{"formula": "BaCdS₂", "sg": "No. 62", "case": "p-type carriers", "xc": "r2SCAN + SOC", "thermopower S with 1e+18 carriers/cm³ at 900 K [μV/K]": 727, "thermopower S with 1e+19 carriers/cm³ at 900 K [μV/K]": 528, "thermopower S with 1e+20 carriers/cm³ at 900 K [μV/K]": 330, "thermopower S with 1e+21 carriers/cm³ at 900 K [μV/K]": 135}
{"formula": "zirconium dioxide (ZrO₂)", "sg": "No. 137", "case": "interstitial C", "xc": "DD-RSH-CAM", "remark": "further charges may be stable", "transition level (4+/2+) above Ev [eV]": 4.36, "transition level (4+/2+) below Ec [eV]": 2.30, "transition level (2+/0) above Ev [eV]": 4.65, "transition level (2+/0) below Ec [eV]": 2.01}